DFT results

## sodium hexafluorocobaltate(III) in P2$_1$/c
r2SCAN+rVV10 results
cell volume V (20 atoms): 227.0 Å³
volume per atom: 11.35 Å³

## Zr3Al3C in Fd-3m
r²SCAN results
cell volume V: 1903 Å³
number of formula units Z: 16

## Co2PtAl3 in Cmmm
HISS results
cell volume V (12 atoms): 145.3 Å³

## zirconium silicate in Cmmm
PW91 results
cell volume V (12 atoms): 126.1 Å³
volume per atom: 10.51 Å³